## monoclinic Rh$_7$Sn$_3$ [No. 12]
GGA-PBEsol results
unit cell volume (Z = 2): 306.6 Å³
volume per atom: 15.33 Å³

## cubic CdPd$_2$ [No. 227]
PET-MAD-S 1.6 (machine-learned potential) results
unit cell volume (24 atoms): 411.7 Å³

## trigonal Rh$_2$Ag [No. 164]
HSE results
unit cell volume (Z = 1): 44.29 Å³

## Al2PAs [P-4m2]
DFT-LDA results
unit cell volume: 84.68 Å³
number of formula units Z: 1

## Cd4P6ICl [C2]
PET-OMAD-S (machine-learned potential) results
unit cell volume: 544.9 Å³
number of formula units Z: 2

## calcite-type ZnCO$_3$
r²SCAN results
unit cell volume (hexagonal axes, 30 atoms): 280.2 Å³

## triclinic Ga$_2$Ge$_3$N$_4$ [No. 2]
r²SCAN results
unit cell volume: 496.4 Å³
number of formula units Z: 4

## cubic Ir$_3$Cd$_7$ [No. 229]
SevenNet-0 (machine-learned potential) results
unit cell volume (Z = 4): 847.7 Å³